K<sub>2</sub>ZnSb<sub>4</sub> (space group I-42d)
functional: HSE06
computed band-gap energy: 1.12 eV